| Formula | Space group | Case | Theory | Remark | Result |
|---|---|---|---|---|---|
| lanthanum copper tin selenide La₃CuSnSe₇ | P6₃ | point defect Va_Sn | HSE06 hybrid DFT | - | charge-state transition level (2-/4-) referenced to the VBM 1.51 eV; charge-state transition level (2-/4-) under the CBM 0.67 eV |
| calcium yttrium zirconium oxide CaY₂ZrO₆ | R3 | point defect Va_O, 9b (0.06, 0.67, 0.27) | HSE06 hybrid DFT | further charges may be stable | charge-state transition level (-/2-) referenced to the VBM 6.02 eV; charge-state transition level (-/2-) under the CBM 0.21 eV |
| bixbyite yttrium(III) oxide | - | nearest-neighbor Ge_Y–Oᵢ pair | r2SCAN meta-GGA | Ge_Y–O_i(-1) is lower with its parts further apart | charge-state transition level (+/-) referenced to the VBM 1.31 eV; charge-state transition level (-/3-) referenced to the VBM 3.19 eV |
| aluminum bismuth antimonide Al₂BiSb | I4̄2d | point defect Va_Sb | r²SCAN+rVV10 with HSE06 band edges | - | charge-state transition level (+/-) referenced to the VBM 0.39 eV; charge-state transition level (+/-) under the CBM 0.88 eV; charge-state transition level (-/2-) referenced to the VBM 1.08 eV; charge-state transition level (-/2-) under the CBM 0.18 eV; charge-state transition level (2-/3-) referenced to the VBM 1.15 eV; charge-state transition level (2-/3-) under the CBM 0.11 eV |
| yttrium scandate | P6₃cm | point defect Va_Y, 4b site (1/3, 2/3, 0.04) | r²SCAN with HSE06 band edges | - | charge-state transition level (3+/2+) referenced to the VBM 0.30 eV; charge-state transition level (3+/2+) under the CBM 4.57 eV; charge-state transition level (2+/+) referenced to the VBM 0.77 eV; charge-state transition level (2+/+) under the CBM 4.11 eV; charge-state transition level (2-/3-) referenced to the VBM 1.76 eV; charge-state transition level (2-/3-) under the CBM 3.12 eV |
| CuIn2PS2 | I-4m2 | Mg on In's site | HSE06 hybrid DFT | - | charge-state transition level (0/-) referenced to the VBM 0.05 eV; charge-state transition level (0/-) under the CBM 0.93 eV |
| AgTmSe<sub>2</sub> | No. 19 | substitutional iron impurity at the thulium site | r²SCAN with HSE06 band edges | further charges may be stable; 4f levels left out | charge-state transition level (0/-) referenced to the VBM 0.56 eV; charge-state transition level (0/-) under the CBM 1.49 eV; charge-state transition level (-/2-) referenced to the VBM 1.77 eV; charge-state transition level (-/2-) under the CBM 0.28 eV |
| mercury cadmium oxide HgCdO₂ | C2/m | point defect Hᵢ | r²SCAN with HSE06 band edges | The perfect crystal gains by a distortion that a defect or a carrier set off in another calculation, so it is probably unstable at 0 K, and these numbers are for the undistorted form | charge-state transition level (+/0) referenced to the VBM 1.86 eV; charge-state transition level (+/0) under the CBM 0.07 eV |